Calculated properties

According to PBEsol, Y2AgGa (space group Amm2) has a volume of the unit cell of 186.4 Å³ and a number of atoms in the cell of 8. According to rVV10, marcasite FeTe2 (space group Pnnm) has a volume of the unit cell (6 atoms) of 133.5 Å³ and a volume per atom of 22.25 Å³. According to LDA, GeHfO4 (space group P6_3mc, #186) has a volume of the unit cell (Z = 2) of 293.1 Å³. At the HSE06 level, YNbO4 (space group P2/c, #13) shows a volume of the unit cell of 145.8 Å³ and a number of formula units Z of 2. At the r2SCAN level, Hf2NiZnN (space group P4/nmm, #129) shows a volume of the unit cell (10 atoms) of 137.6 Å³. At the LDA level, CoNiGeSi (space group P4mm, #99) shows a volume of the unit cell (Z = 1) of 46.29 Å³. At the rev-vdW-DF2 level, Cu shows a volume of the unit cell (4 atoms) of 46.10 Å³ and a volume per atom of 11.52 Å³. According to PBEsol, In2SSe2 (space group I4_1md, #109) has a volume of the unit cell (Z = 4) of 663.3 Å³. According to PBEsol, Hf2Nb3MoN6 (space group Amm2, #38) has a volume of the unit cell of 255.2 Å³ and a number of atoms in the cell of 24. At the r²SCAN+rVV10 level, pyrite-type MgTe2 (space group Pa-3, #205) shows a volume of the unit cell of 349.4 Å³ and a number of formula units Z of 4. At the r2SCAN level, Al3PAsSb (space group P3m1, #156) shows a volume of the unit cell (Z = 1) of 144.7 Å³. At the r2SCAN level, Y5TaNbO12 (space group C2, #5) shows a volume of the unit cell (Z = 2) of 510.1 Å³. According to SevenNet-0+D3(BJ) (machine-learned potential), TiSi2O6 (space group C222, #21) has a volume of the unit cell of 284.7 Å³, a number of formula units Z of 2 and a volume per atom of 15.82 Å³. According to PBE, CoCu3Al6 (space group P3m1, #156) has a volume of the unit cell (Z = 1) of 145.9 Å³. According to r2SCAN, SnZrO3 (space group Pm-3m, #221) has a volume of the unit cell of 70.97 Å³, a number of formula units Z of 1 and a volume per atom of 14.19 Å³. According to PBEsol, Mg3La3Pt2Pd (space group P-62m, #189) has a volume of the unit cell (9 atoms) of 205.6 Å³. At the HSEsol level, LuFe2O4 (space group R-3m, #166) shows a volume of the unit cell (hexagonal axes) of 248.0 Å³ and a number of formula units Z of 3. According to r²SCAN+U, CoGaTeO6 (space group P4_2nm, #102) has a volume of the unit cell of 179.6 Å³ and a number of formula units Z of 2. At the r2SCAN level, BaGeF6 (space group R-3m, #166) shows a volume of the unit cell (hexagonal axes, 24 atoms) of 331.9 Å³. According to r²SCAN+SOC, TiRuRhZn (space group P4mm, #99) has a volume of the unit cell of 55.57 Å³, a number of atoms in the cell of 4 and a volume per atom of 13.89 Å³. At the PBE level, altaite (PbTe) shows a volume of the unit cell (8 atoms) of 283.5 Å³. At the PBE+D3(BJ) level, 1T-PtSe2 (space group P-3m1, #164) shows a volume of the unit cell of 59.10 Å³ and a number of atoms in the cell of 3. According to r2SCAN, GaAl3P3Sb (space group Amm2, #38) has a volume of the unit cell of 359.6 Å³ and a number of atoms in the cell of 16. At the r2SCAN level, WSiC2 (space group P6_3mc, #186) shows a volume of the unit cell (8 atoms) of 93.09 Å³ and a volume per atom of 11.64 Å³.